formula	space group	case	experiment	functional	result
orthorhombic Ti2ZnO	Cmcm, orthorhombic	-	-	r2SCAN	density of states within about 0.2 eV of the Fermi energy 0.677 states/eV per atom
monoclinic Ir3Sn4	C2/m, monoclinic	uniaxial strain ε = -1.2% along [100]	-	PBEsol	density of states within about 0.2 eV of the Fermi energy 0.551 states/eV per atom; strain energy 1.260 meV atom⁻¹; uniaxial stress (+ tensile, − compressive) -1.691 GPa
TiVAl2	-	(100)-oriented slab, ~8 Å thick ({110} of the parent tetragonal lattice)	-	TM	density of states within about 0.2 eV of the Fermi energy 0.700 states/eV per atom
rhombohedral Ta2SiC	R-3m, rhombohedral	-	-	HSE06	density of states within about 0.2 eV of the Fermi energy 0.531 states/eV per atom; average Fermi velocity 6.229 10⁵ m/s
Cu3Au-type CrPt3	-	under biaxial strain of +0.75% in the (001) plane	unstrained CrPt3 (Pm-3m): ordered moment 2.22 μB (for Cr, 300 K, ordered alloy)	r2SCAN	density of states within about 0.2 eV of the Fermi energy 1.262 states/eV per atom; average Fermi velocity 3.075 10⁵ m/s; degree of spin polarisation around E_F 50.34 %; maximum spin magnetic moment on a single atom 3.201 Bohr magnetons; strain energy 1.529 meV atom⁻¹; average in-plane normal stress (+ tensile, − compressive) 2.170 GPa
USiSe	I4/mmm	(100) surface, 5.8 Å film	-	LDA	density of states within about 0.2 eV of the Fermi energy 2.336 states/eV per atom; degree of spin polarisation around E_F 76.51 %; maximum spin magnetic moment on a single atom 1.768 Bohr magnetons
orthorhombic scandium disilicide	Cmcm, orthorhombic	lattice parameters set to ScGe2 values	-	HSE06	density of states within about 0.2 eV of the Fermi energy 0.324 states/eV per atom
YAu2Si2	I4/mmm	+4.5% shear strain between [110] and [001]	-	r2SCAN	density of states within about 0.2 eV of the Fermi energy 0.224 states/eV per atom; strain energy 7.521 meV atom⁻¹; shearing stress (τ) 2.940 GPa